At the r²SCAN+rVV10 and r²SCAN level, Ba2Cu2S3 in C2/m shows an electron Fröhlich parameter αe of 1.11, a polaron binding energy for electrons of 30 meV, an effective mass of the electron polaron of 0.52 m_0, a hole polaron coupling constant (Froehlich alpha) of 2.03, a binding energy of the hole polaron of 56 meV and a hole polaron effective mass of 1.9 m_0. At the r²SCAN level, KAsF6 in R-3 shows an electron Fröhlich parameter αe of 6.50, a hole polaron coupling constant (Froehlich alpha) of 20.7 and an average energy of the polar longitudinal-optic modes of 33 meV. According to r²SCAN+rVV10 and r²SCAN, RbPrTe4 in P4/nbm has an electron Fröhlich parameter αe of 0.858, a polaron binding energy for electrons of 13 meV, an effective mass of the electron polaron of 0.64 m_0, a hole polaron coupling constant (Froehlich alpha) of 0.776, a binding energy of the hole polaron of 12 meV and a hole polaron effective mass of 0.46 m_0. At the r²SCAN level, BaAu2O2 in I4_1/amd, #141 shows an electron Fröhlich parameter αe of 1.90, a polaron binding energy for electrons of 39 meV, an effective mass of the electron polaron of 0.51 m_0, a hole polaron coupling constant (Froehlich alpha) of 2.89, a binding energy of the hole polaron of 61 meV and a hole polaron effective mass of 2.1 m_0. At the r²SCAN level, La2GaSbO7 in Imma shows an electron Fröhlich parameter αe of 1.73, a polaron binding energy for electrons of 106 meV, an effective mass of the electron polaron of 0.51 m_0 and an average energy of the polar longitudinal-optic modes of 60 meV. At the r²SCAN level, SrGa4O7 in C2/c, #15 shows an electron Fröhlich parameter αe of 2.23, a polaron binding energy for electrons of 117 meV, an effective mass of the electron polaron of 0.57 m_0, a hole polaron coupling constant (Froehlich alpha) of 8.16 and an average energy of the polar longitudinal-optic modes of 51 meV. At the r²SCAN level, tetragonal MgH2 shows an electron Fröhlich parameter αe of 1.24, a polaron binding energy for electrons of 176 meV, an effective mass of the electron polaron of 0.64 m_0, a hole polaron coupling constant (Froehlich alpha) of 2.73, a binding energy of the hole polaron of 400 meV and an average energy of the polar longitudinal-optic modes of 140 meV. At the r²SCAN+rVV10 and r²SCAN level, SrSc2Te4 in Pnma, #62 shows an electron Fröhlich parameter αe of 0.936, a polaron binding energy for electrons of 25 meV, an effective mass of the electron polaron of 0.66 m_0, a hole polaron coupling constant (Froehlich alpha) of 0.846, a binding energy of the hole polaron of 23 meV and a hole polaron effective mass of 0.54 m_0. At the r²SCAN level, GaAlN2 in Pmc2_1, #26 shows an electron Fröhlich parameter αe of 0.591, a polaron binding energy for electrons of 60 meV, an effective mass of the electron polaron of 0.29 m_0, a hole polaron coupling constant (Froehlich alpha) of 1.60, a binding energy of the hole polaron of 164 meV and a hole polaron effective mass of 2.6 m_0. According to r²SCAN, SrB12H12 in P31c, #159 has an electron Fröhlich parameter αe of 2.85, a polaron binding energy for electrons of 65 meV, an effective mass of the electron polaron of 1.3 m_0 and an average energy of the polar longitudinal-optic modes of 22 meV. At the r²SCAN level, δ-ZnAu2(CN)4 shows an electron Fröhlich parameter αe of 1.83, a polaron binding energy for electrons of 59 meV and an effective mass of the electron polaron of 1.8 m_0. According to r²SCAN, paraelectric hexagonal YGaO3 has an electron Fröhlich parameter αe of 1.84, a polaron binding energy for electrons of 120 meV, an effective mass of the electron polaron of 0.53 m_0, a hole polaron coupling constant (Froehlich alpha) of 3.40, a binding energy of the hole polaron of 229 meV and a hole polaron effective mass of 2.8 m_0. According to r²SCAN, Y3TaO7 in P-1 has an electron Fröhlich parameter αe of 4.34, a polaron binding energy for electrons of 331 meV and an average energy of the polar longitudinal-optic modes of 71 meV. At the r²SCAN level, Cs3Ga2F9 in P63/mmc shows an electron Fröhlich parameter αe of 5.04, a polaron binding energy for electrons of 155 meV, an effective mass of the electron polaron of 2.1 m_0 and an average energy of the polar longitudinal-optic modes of 29 meV. According to r²SCAN, SrGe2B2O8 in Pnma, #62 has an electron Fröhlich parameter αe of 2.32, a polaron binding energy for electrons of 162 meV, an effective mass of the electron polaron of 0.83 m_0, a hole polaron coupling constant (Froehlich alpha) of 12.4 and an average energy of the polar longitudinal-optic modes of 68 meV. At the r²SCAN level, ScGaO3 in P63cm shows an electron Fröhlich parameter αe of 1.53, a polaron binding energy for electrons of 123 meV, an effective mass of the electron polaron of 0.60 m_0, a hole polaron coupling constant (Froehlich alpha) of 4.73, a binding energy of the hole polaron of 404 meV and an average energy of the polar longitudinal-optic modes of 79 meV.